DFT results

r²SCAN run on Cu3Se2S (Cmcm) finished: cell volume V = 442.8 Å³, number of atoms in the cell = 24
r2SCAN+rVV10 run on ordered SnSe0.5S1.5 (R-3m, #166) finished: cell volume V (hexagonal axes, 36 atoms) = 871.9 Å³, volume per atom = 24.22 Å³
r²SCAN run on Ti-Ta-Re compound Ti6TaRe2 (I4/mmm, #139) finished: cell volume V = 297.4 Å³, number of formula units Z = 2
rev-vdW-DF2 run on tungsten molybdenum telluride (WMo3Te8) (Imm2, #44) finished: cell volume V = 609.0 Å³, number of formula units Z = 2
HISS run on Hf-V-W compound HfV5W2 (I4/mmm, #139) finished: cell volume V = 235.9 Å³, number of atoms in the cell = 16
GGA-PBE run on zinc telluride (ZnTe) finished: cell volume V = 236.1 Å³, number of formula units Z = 4, volume per atom = 29.51 Å³
GGA-PBE run on hafnium nickel silicide (Hf3Ni2Si3) (Cmcm, #63) finished: cell volume V (32 atoms) = 489.0 Å³, volume per atom = 15.28 Å³
r²SCAN run on Ti3Rh5 (P21/m) finished: cell volume V = 230.1 Å³, number of atoms in the cell = 16
GGA-PBE run on Li-Y-Ga compound Li2YGa (Fm-3m, #225) finished: cell volume V = 288.3 Å³, number of formula units Z = 4
r²SCAN run on lead silicide (Pb3Si) (R3m, #160) finished: cell volume V (hexagonal axes) = 428.8 Å³, number of formula units Z = 3
GGA-PBEsol run on Al6As5Sb (Cm, #8) finished: cell volume V = 573.7 Å³, number of atoms in the cell = 24
optB88-vdW run on H3PO4 (P2_1/c, #14) finished: cell volume V (Z = 4) = 313.6 Å³
r2SCAN+rVV10 run on tolovkite (IrSbS) finished: cell volume V = 221.8 Å³, number of atoms in the cell = 12, volume per atom = 18.48 Å³
GGA-PBEsol run on Ba2O (P4/nmm) finished: cell volume V (Z = 2) = 236.5 Å³, volume per atom = 39.41 Å³
HSE03 run on Ca3SiO (Pm-3m) finished: cell volume V = 104.5 Å³, number of atoms in the cell = 5, volume per atom = 20.89 Å³
r²SCAN run on Si2TeSe3 (C2, #5) finished: cell volume V = 343.8 Å³, number of formula units Z = 2
SevenNet-0 (machine-learned potential) run on Hf4CN3 (R-3m, #166) finished: cell volume V (hexagonal axes, Z = 3) = 285.5 Å³, volume per atom = 11.89 Å³
r2SCAN+rVV10 run on Ba-Rh-Bi compound Ba7Rh2Bi (Cmc2_1, #36) finished: cell volume V (40 atoms) = 1641 Å³, volume per atom = 41.02 Å³
r²SCAN run on Zn3MgS4 (Cmmm) finished: cell volume V = 264.6 Å³, number of formula units Z = 2
r2SCAN+rVV10 run on manganese gallium sulfide (Mn2Ga2S5) (P-3m1, #164) finished: cell volume V (Z = 1) = 177.6 Å³
r²SCAN run on Ti-Nb-Mn-Fe compound TiNbMnFe (F-43m, #216) finished: cell volume V (Z = 4) = 215.5 Å³
r2SCAN+D4 run on zirconium chloride (ZrCl) (R-3m, #166) finished: cell volume V (hexagonal axes) = 275.9 Å³, number of atoms in the cell = 12, volume per atom = 22.99 Å³
r²SCAN run on BaSrRu2O6 (Imm2) finished: cell volume V = 252.1 Å³, number of atoms in the cell = 20, volume per atom = 12.61 Å³
GGA-PBEsol run on Pt7Ni (P2/m) finished: cell volume V = 116.3 Å³, number of atoms in the cell = 8
optB88-vdW run on PtNiGeSi (Pm, #6) finished: cell volume V = 118.4 Å³, number of atoms in the cell = 8, volume per atom = 14.81 Å³
r²SCAN run on Ba2SrTi3O9 (P4/mmm) finished: cell volume V (15 atoms) = 187.7 Å³, volume per atom = 12.51 Å³
r²SCAN run on calcium yttrium sulfide (Ca3YS4) (Pmmm, #47) finished: cell volume V = 178.6 Å³, number of atoms in the cell = 8, volume per atom = 22.32 Å³
PBE+D3 run on Al3As2Sb (I-4m2) finished: cell volume V = 302.5 Å³, number of formula units Z = 2, volume per atom = 25.21 Å³
r²SCAN run on dysprosium gallium germanide (Dy2Ga5Ge7) (P1, #1) finished: cell volume V (Z = 1) = 310.1 Å³
r²SCAN run on palladium copper zinc antimonide (PdCu4ZnSb) (P4/nmm, #129) finished: cell volume V (Z = 2) = 197.3 Å³
r2SCAN+rVV10 run on Sc4Te5S (C2/m, #12) finished: cell volume V = 552.2 Å³, number of formula units Z = 2
SevenNet-0 (machine-learned potential) run on zirconium boride (ZrB12) (Fm-3m, #225) finished: cell volume V = 407.4 Å³, number of formula units Z = 4